| Crystal | Space group | Functional | Result |
|---|---|---|---|
| Pt₂Ni₃Fe₃ | Pmmm | r2SCAN meta-GGA | energy above hull 0.0 meV/atom; cohesive energy 5.16 eV/atom; states at Fermi level 0.46 per eV per atom; unenhanced Sommerfeld coefficient 8.56 mJ/(mol K²); density 12.23 g/cm³; formation energy with spin-orbit coupling -0.240 eV/atom |
| SrLa2Rh4As4 | Pmmm | r2SCAN meta-GGA | energy above hull 30 meV/atom; cohesive energy 5.00 eV/atom; states at Fermi level 0.45 per eV per atom; unenhanced Sommerfeld coefficient 11.6 mJ/(mol K²); density 7.93 g/cm³ |
| LaSc5Zn4 | P4/mmm | r2SCAN meta-GGA | energy above hull 32 meV/atom; cohesive energy 3.30 eV/atom; states at Fermi level 0.89 per eV per atom; unenhanced Sommerfeld coefficient 21.0 mJ/(mol K²); density 4.97 g/cm³ |
| TiMn₃Cu₂S₈ | R3̄m | r2SCAN meta-GGA | energy above hull 5 meV/atom; cohesive energy 4.20 eV/atom; states at Fermi level 0.39 per eV per atom; unenhanced Sommerfeld coefficient 12.9 mJ/(mol K²); density 4.03 g/cm³ |
| ZnZr₂Sc | Cm | r2SCAN meta-GGA | energy above hull 88 meV/atom; cohesive energy 4.34 eV/atom; states at Fermi level 0.79 per eV per atom; unenhanced Sommerfeld coefficient 7.48 mJ/(mol K²); density 5.79 g/cm³ |
| Fe₃Mn | Pm3̄n | r2SCAN meta-GGA | energy above hull 123 meV/atom; cohesive energy 4.18 eV/atom; states at Fermi level 0.35 per eV per atom; unenhanced Sommerfeld coefficient 3.32 mJ/(mol K²); density 7.56 g/cm³ |
| LiAcPu2N4 | Cmcm | r2SCAN meta-GGA | energy above hull 0.0 meV/atom; cohesive energy 5.22 eV/atom; states at Fermi level 0.20 per eV per atom; unenhanced Sommerfeld coefficient 3.84 mJ/(mol K²); density 10.96 g/cm³; formation energy with spin-orbit coupling -1.412 eV/atom |
| Sr4Ru4O11 | P1 | r2SCAN meta-GGA | energy above hull 98 meV/atom; cohesive energy 5.31 eV/atom; states at Fermi level 0.18 per eV per atom; unenhanced Sommerfeld coefficient 8.0 mJ/(mol K²); density 6.37 g/cm³ |
| Cu₃IrHf₄ | Pmmm | r2SCAN meta-GGA | energy above hull 69 meV/atom; cohesive energy 5.89 eV/atom; states at Fermi level 0.88 per eV per atom; unenhanced Sommerfeld coefficient 16.64 mJ/(mol K²); density 13.48 g/cm³; formation energy with spin-orbit coupling -0.360 eV/atom |
| Ti2NiPt | Pmmn | r2SCAN meta-GGA | energy above hull 45 meV/atom; cohesive energy 5.61 eV/atom; states at Fermi level 0.42 per eV per atom; unenhanced Sommerfeld coefficient 3.96 mJ/(mol K²); density 9.73 g/cm³; formation energy with spin-orbit coupling -0.689 eV/atom |
| Ti₉La₄Si₄O₃₀ | C2/m | r²SCAN+U | energy above hull 0.0 meV/atom; states at Fermi level 0.04 per eV per atom; unenhanced Sommerfeld coefficient 4.2 mJ/(mol K²); density 4.72 g/cm³ |
| Rh₂Y₅Ge | I4/mcm | r2SCAN meta-GGA | energy above hull 58 meV/atom; cohesive energy 5.16 eV/atom; states at Fermi level 0.88 per eV per atom; unenhanced Sommerfeld coefficient 16.56 mJ/(mol K²); density 6.24 g/cm³ |